formula & symmetry & case & theory & remark & result & expt. \\
\hline
Sb$_{2}$Br$_{9}$ & P$\bar{3}$m1 & - & r2SCAN+rVV10 & - & mean atoms-in-molecules (AIM) basin volume for Sb 16.9 Å^3; mean atoms-in-molecules (AIM) basin volume for Br 38.1 Å^3 & - \\
CoGaV3Se8 & R3m & - & DFT (r2SCAN) & - & bulk modulus B$_{0}$ 61 GPa & - \\
AgNiTe & F$\bar{4}$3m & - & DFT (r2SCAN) & - & wavelength of the reflectance dip 650 nm; reflectivity at the dip 25 % & - \\
Nb$_{2}$PdSe$_{2}$S$_{4}$ & C2/m & - & r2SCAN with spin–orbit coupling & The undoped crystal's own electrons and holes change the coefficient by 10 μV/K or more up to 10²¹ per cm³ at 300 K, up to 10²¹ at 600 K and up to 10²¹ at 900 K, and the second set's often at heavier doping and lower temperature too. Those values, of which some even have their sign reversed, hang on the overlap, and on giving electrons and holes the same relaxation time. r2SCAN can close a real gap & intrinsic Seebeck coefficient at 300 K with DOS scattering -19 uV/K & - \\
MgS$_{2}$O$_{6}$F$_{2}$ & P$\bar{3}$ & - & r2SCAN+rVV10 and r2SCAN & - & α$_{e}$ 2.22; E$_{b}$ (electron polaron) 165 meV; polaron effective mass m*$_{p}$ (electron) 0.92 m_e; ⟨ħω_LO⟩ 72 meV & - \\
NaLi$_{2}$LaP$_{2}$ & P$\bar{3}$m1 & (10$\bar{1}$0) surface, 11.1 Å thick film & DFT (PBEsol) & - & E$_{vac}$ − E$_{VBM}$ 3.91 eV & - \\
crystalline OsTa on an Al$_{2}$O$_{3}$ substrate, interfacial oxygen 2 nm⁻² & - & - & DFT (r2SCAN) & a learned potential made the glass; this method failed its lab check & EWF 4.343 eV & - \\
ThHfNb2C4 & P2/m & - & DFT (r2SCAN) & - & bulk modulus B$_{0}$ 238 GPa & - \\
cubic ZrO2 & Fm-3m & (110) surface & DFT (r2SCAN) & perhaps lowered by a distortion & γ$_{surf}$ 1.33 J/m^2 & ZrO2 (monoclinic, P21/c): mean surface energy = 1.9 J/m² (surface enthalpy, derived from experimental data) \\
AuGa$_{2}$ & Fm$\bar{3}$m & - & DFT (r2SCAN) & - & volume-normalized absorption cross section of a small nanosphere in water (400–700 nm) 9.3 μm²/μm³; volume-normalized absorption cross section of a small nanosphere in water (700–1350 nm) 4.1 μm²/μm³ & - \\
CuInTiS$_{4}$ & P4$_{1}$22 & - & r2SCAN+rVV10 & - & average volume per atom 19.2 Å³/atom & - \\
LiIn$_{3}$ & Pnma & (210) surface & DFT (r2SCAN) & - & workfunction 3.93 eV & - \\
Ba$_{4}$NiZn$_{3}$ & Pmm2 & - & DFT (r2SCAN) & - & bare intraband plasma frequency ħω_p 2.73 eV; minimum Drude plasma frequency over polarization directions 1.90 eV; energy of the lowest-lying plasmon 7.15 eV; plasmonic FOM (−Re ε/Im ε) at 633 nm 0.58; opaque-surface solar absorptance α$_{sol}$ 39 %; daylight transmittance of a 10 nm film 42 % & - \\
HgZn$_{7}$S$_{6}$Te$_{2}$ & P3m1 & +1% isotropic strain within the (0001) plane & DFT (r2SCAN) & without LO-TO splitting & highest-frequency Γ mode without LO–TO splitting 334 cm⁻¹ & - \\
MgCuAs & P6$_{3}$mc & (11$\bar{2}$0) surface, 4.1 Å thick film & DFT (PBEsol) & - & average nearest-neighbor distance 2.482 Å; slab thickness between the outermost nuclei 2.218 Å; min. internuclear distance 2.470 Å & - \\
Ag$_{2}$Nb$_{3}$TeS$_{6}$ & Amm2 & - & DFT (r2SCAN) & - & E$_{f}$ -0.97 eV per atom & - \\
CuSeS & Pmn2$_{1}$ & - & DFT (r2SCAN) & metallic, and in good metals electrons carry most of the heat & Pugh ratio (K/G) 2.60; longitudinal elastic wave velocity (v$_{l}$) 4.69 km s⁻¹; transverse sound velocity 2.36 km s⁻¹; v$_{m}$ 2.65 km s⁻¹; Debye temperature θ$_{D}$ 301 K; κ$_{min}$ 0.76 W/m-K & - \\
Cu$_{3}$Al & I4/mmm & - & DFT (r2SCAN) & - & shear modulus 42.1 GPa; Young's modulus 116 GPa; Poisson coefficient 0.37; crystallographic density D$_{x}$ 7.50 g/cm^3; modulus of hydrostatic compression 151 GPa; elastic anisotropy index Aᵁ 11 & Cu3Al (bcc, Im-3m): Young's modulus = 81.4 GPa (polycrystal, 873 K) \\
Li$_{3}$Ce$_{2}$AgS$_{6}$ & C2/m & - & DFT (r2SCAN) & - & average volume per atom 20.3 Å³/atom & - \\
Ni & Fm-3m & - & DFT (r2SCAN) & - & net magnetic moment μ 0.74 μB/atom & saturation moment per atom = 0.604 μB (fcc, 0 K) \\
LaRhBi & P$\bar{6}$2m & - & DFT (r2SCAN) & - & intraband plasma frequency 1.63 eV; Fermi-surface rms average of v$_{F}$ 2.34 ×10⁵ m/s; figure of merit ρ$_{0λ}$ 46.6 ×10⁻¹⁶ Ω m²; ω$_{p}$,min 1.46 eV; largest intraband plasma frequency 1.93 eV; ρ × λ (best axis) 29.8 ×10⁻¹⁶ Ω m² & - \\
CuIn2AsTe2 & I-4m2 & - & the study of doping limits (r2SCAN, against HSE06's band edges) & - & n-type dopability limit below the conduction-band minimum (CBM) -0.273 eV; p-type doping limit relative to the valence band maximum -0.03 eV & - \\
TlZnGaCl4 & P21/m & - & r2SCAN+rVV10 & - & occupied Ga 4s band center relative to the valence band maximum -2.55 eV; electron occupation of the 4p subshell per gallium atom 0.9; electron occupation of the 3p subshell per chlorine atom 5.5; occupied Cl 3p band center relative to the valence band maximum -2.47 eV & - \\
C16H21NO2 & P21 & - & r2SCAN+rVV10 & - & mean atoms-in-molecules (AIM) basin volume for C 8.9 Å^3; mean atoms-in-molecules (AIM) basin volume for H 6.7 Å^3; mean atoms-in-molecules (AIM) basin volume for O 15.9 Å^3; mean atoms-in-molecules (AIM) basin volume for N 11.0 Å^3 & - \\